First-principles data

Crystal	Symmetry	Theory	Result
Tl5AuO2Se	P4/mmm	MACE-MPA-0 (machine-learned potential)	unit cell volume (9 atoms) 271.5 Å³
In3Ga3Sb2As4	Pm	MACE-MPA-0 (machine-learned potential)	unit cell volume 345.4 Å³; number of atoms in the cell 12